Calculated properties

With r2SCAN+U, we obtain for Sr<sub>2</sub>V<sub>3</sub>O<sub>8</sub>(OH) (space group P2<sub>1</sub>/m) a mean-field critical temperature of 56 K, a Θ<sub>CW</sub> of -56 K, a width of the magnon spectrum of 15 meV and a maximum magnon velocity of 6.8 km/s.

With r2SCAN+U+rVV10, we obtain for CdMnIn2Cl6 (space group R-3) a mean-field critical temperature of 12 K and a Θ<sub>CW</sub> of -37 K.